First-principles data

## Li4Cl3Br [Pm-3m], Mg substituting for Li (next to 6 Cl), 1 in 32
DFT-PBEsol results
energy at which optical absorption first reaches 10 per micrometre: 6.377 eV
R at 589 nm: 9.330 %
n(589 nm): 1.877
589 nm extinction coefficient: 0.063
n(193 nm): 2.759
193 nm extinction coefficient: 0.180

## CaPdPtGa$_{2}$ [No. 129]
DFT (r2SCAN) results
hyperbolic bandwidth: 0.00 eV
mean imaginary part of the interband dielectric function from 800 to 2500 nm: 51

## LaFeIrGe$_{2}$ [No. 119], 193Ir Mössbauer effect
DFT (r2SCAN) results
isomer shift (IS) at the Ir site relative to Ir metal: -0.27 mm/s

## Ba8Sb4OF2 [I4/mmm]
r2SCAN+rVV10 results
distance to the convex hull: 7 meV/atom
cohesive energy: 4.37 eV/atom
mass per unit volume: 5.34 g/cc
formation energy per atom including spin-orbit coupling: -2.128 eV/atom

## W3MoSe4S4 [P3m1]
r2SCAN and r2SCAN+rVV10 results
highest infrared-active longitudinal optical mode frequency: 431 1/cm

## RbTlPbF$_{6}$ [No. 149]
DFT (r2SCAN) results
E(VB) − E(VB−1): 1.28 eV

## ZrCoPdZn [No. 216]
r2SCAN + SOC results
m$_{L}$(Co) with spins along the c direction: 0.053 μ_B
m$_{L}$(Pd) with spins along the c direction: 0.012 μ_B
m$_{orb}$(Co) for M ∥ a: 0.054 μ_B
m$_{orb}$(Pd) for M ∥ a: 0.003 μ_B

## P2/c GdTaO4(001) on R-3m SnSb2Te4(0001), fit 2
r2SCAN+rVV10 results
work of separation: 0.351 J m-2
shortest nearest-neighbor distance across the interface: 3.07 Å
interfacial dipole: 0.418 eV